Simulation summary

DFT-r2SCAN run on K3Dy2YO6 (space group C2/m) (remark: 4f levels left out) finished: energy above the hull (EAH) = 0.0 meV/atom, density ρ = 5.43 g/cm3
r²SCAN+rVV10 run on Li2Ba2ThSe5 (lithium barium thorium selenide) (space group #12) finished: energy above the hull (EAH) = 0.0 meV/atom, atomization energy per atom = 4.79 eV atom⁻¹, density ρ = 5.49 g/cm3, SOC-corrected formation energy = -2.030 eV atom⁻¹
DFT-r2SCAN run on Am2(CO3)2(C2O4)·2H2O (space group #38) finished: energy above the hull (EAH) = 0.0 meV/atom, atomization energy per atom = 5.33 eV atom⁻¹, density ρ = 3.99 g/cm3, SOC-corrected formation energy = -1.773 eV atom⁻¹
r²SCAN+rVV10 run on CsCl3 (cesium chloride) (space group #62) finished: energy above the hull (EAH) = 0.0 meV/atom, atomization energy per atom = 2.51 eV atom⁻¹, density ρ = 3.04 g/cm3
r²SCAN+rVV10 run on KBaCuBr4 (potassium barium copper bromide) (space group #11) finished: energy above the hull (EAH) = 29 meV/atom, atomization energy per atom = 3.62 eV atom⁻¹, density ρ = 4.28 g/cm3
DFT-r2SCAN run on Sr4PbO6 (space group R-3c) finished: energy above the hull (EAH) = 36 meV/atom, atomization energy per atom = 4.95 eV atom⁻¹, density ρ = 6.15 g/cm3, SOC-corrected formation energy = -2.472 eV atom⁻¹
r²SCAN+rVV10 run on C9H14Cl4 (space group #2) finished: energy above the hull (EAH) = 100 meV/atom, atomization energy per atom = 4.18 eV atom⁻¹, density ρ = 1.63 g/cm3
r²SCAN+rVV10 run on Li4Np3Se8 (lithium neptunium selenide) (space group #166) finished: energy above the hull (EAH) = 74 meV/atom, atomization energy per atom = 4.34 eV atom⁻¹, density ρ = 5.88 g/cm3, SOC-corrected formation energy = -1.470 eV atom⁻¹
DFT-r2SCAN run on Rb3NaTiO4 (rubidium sodium titanium oxide) (space group #14) finished: energy above the hull (EAH) = 0.0 meV/atom, atomization energy per atom = 4.41 eV atom⁻¹, density ρ = 3.78 g/cm3
DFT-r2SCAN run on SrAcScO4 (strontium actinium scandium oxide) (space group #107) finished: energy above the hull (EAH) = 32 meV/atom, atomization energy per atom = 6.51 eV atom⁻¹, density ρ = 6.64 g/cm3, SOC-corrected formation energy = -3.547 eV atom⁻¹
r²SCAN+U run on ferrous pyrophosphate (space group #14) finished: energy above the hull (EAH) = 0.0 meV/atom, density ρ = 3.81 g/cm3
r²SCAN+U run on MgFeCrO4 (magnesium iron chromium oxide) (space group #91) finished: energy above the hull (EAH) = 0.0 meV/atom, density ρ = 4.51 g/cm3
r²SCAN+rVV10 run on C8H14O10S2 (space group #4) finished: energy above the hull (EAH) = 222 meV/atom, atomization energy per atom = 4.41 eV atom⁻¹, density ρ = 1.79 g/cm3
r²SCAN+rVV10 run on BaYCuTeS2 (space group Cmcm) finished: energy above the hull (EAH) = 66 meV/atom, atomization energy per atom = 5.00 eV atom⁻¹, density ρ = 4.95 g/cm3, SOC-corrected formation energy = -1.767 eV atom⁻¹
DFT-r2SCAN run on NbTcO4 (niobium technetium oxide) (space group #109) finished: energy above the hull (EAH) = 8 meV/atom, atomization energy per atom = 6.31 eV atom⁻¹, density ρ = 6.24 g/cm3
DFT-r2SCAN run on Rb3PtH5 (rubidium platinum hydride) (space group #127) finished: energy above the hull (EAH) = 4 meV/atom, atomization energy per atom = 2.60 eV atom⁻¹, density ρ = 4.26 g/cm3, SOC-corrected formation energy = -0.420 eV atom⁻¹
r²SCAN+rVV10 run on C14H16N4O3 (space group #2) finished: energy above the hull (EAH) = 162 meV/atom, atomization energy per atom = 4.92 eV atom⁻¹, density ρ = 1.55 g/cm3
r²SCAN+rVV10 run on KCaDyCl6 (space group P-31c) (remark: 4f levels left out) finished: energy above the hull (EAH) = 23 meV/atom, density ρ = 2.76 g/cm3
r²SCAN+rVV10 run on CHF2KO4S2 (space group #14) finished: energy above the hull (EAH) = 287 meV/atom, atomization energy per atom = 4.09 eV atom⁻¹, density ρ = 2.44 g/cm3
r²SCAN+rVV10 run on Cu2Ga2Te3Se (space group C2) finished: energy above the hull (EAH) = 12 meV/atom, atomization energy per atom = 3.44 eV atom⁻¹, density ρ = 5.93 g/cm3, SOC-corrected formation energy = -0.362 eV atom⁻¹
DFT-r2SCAN run on SrPt4P6 (strontium platinum phosphide) (space group #15) finished: energy above the hull (EAH) = 0.0 meV/atom, atomization energy per atom = 5.01 eV atom⁻¹, density ρ = 9.15 g/cm3, SOC-corrected formation energy = -0.914 eV atom⁻¹
r²SCAN+U run on Rb2Co(SeO4)2·6H2O (space group P21/c) finished: energy above the hull (EAH) = 0.0 meV/atom, density ρ = 2.87 g/cm3
DFT-r2SCAN run on LaInPO (space group #166) finished: energy above the hull (EAH) = 0.0 meV/atom, atomization energy per atom = 5.19 eV atom⁻¹, density ρ = 5.66 g/cm3
r²SCAN+rVV10 run on C22H18F4I2N2S2 (space group P-1) finished: energy above the hull (EAH) = 266 meV/atom, atomization energy per atom = 4.84 eV atom⁻¹, density ρ = 2.05 g/cm3, SOC-corrected formation energy = -0.167 eV atom⁻¹
r²SCAN+rVV10 run on Cs2US2Br4 (space group #12) finished: energy above the hull (EAH) = 113 meV/atom, atomization energy per atom = 3.79 eV atom⁻¹, density ρ = 4.81 g/cm3, SOC-corrected formation energy = -1.626 eV atom⁻¹
DFT-r2SCAN run on CaLuIO6 (space group P-31c) finished: energy above the hull (EAH) = 10 meV/atom, atomization energy per atom = 4.81 eV atom⁻¹, density ρ = 5.85 g/cm3, SOC-corrected formation energy = -2.052 eV atom⁻¹
r²SCAN+rVV10 run on K4BiNp3S8 (potassium bismuth neptunium sulfide) (space group #166) finished: energy above the hull (EAH) = 0.0 meV/atom, atomization energy per atom = 4.55 eV atom⁻¹, density ρ = 5.12 g/cm3, SOC-corrected formation energy = -1.641 eV atom⁻¹
DFT-r2SCAN run on NaSnVO5 (sodium tin vanadium oxide) (space group #15) finished: energy above the hull (EAH) = 21 meV/atom, atomization energy per atom = 5.15 eV atom⁻¹, density ρ = 4.29 g/cm3, SOC-corrected formation energy = -2.241 eV atom⁻¹
r²SCAN+rVV10 run on AuICl6 (space group #2) finished: energy above the hull (EAH) = 44 meV/atom, atomization energy per atom = 2.00 eV atom⁻¹, density ρ = 4.03 g/cm3, SOC-corrected formation energy = -0.371 eV atom⁻¹
r²SCAN+rVV10 run on Na4NpSb3Te8 (space group #166) finished: energy above the hull (EAH) = 7 meV/atom, atomization energy per atom = 3.09 eV atom⁻¹, density ρ = 5.65 g/cm3, SOC-corrected formation energy = -0.705 eV atom⁻¹
DFT-r2SCAN run on K2NaH3 (potassium sodium hydride) (space group #164) finished: energy above the hull (EAH) = 31 meV/atom, atomization energy per atom = 1.89 eV atom⁻¹, density ρ = 1.48 g/cm3
r²SCAN+U+rVV10 run on Tl2VBr2Cl4 (space group #12) finished: energy above the hull (EAH) = 25 meV/atom, density ρ = 5.29 g/cm3, SOC-corrected formation energy = -1.115 eV atom⁻¹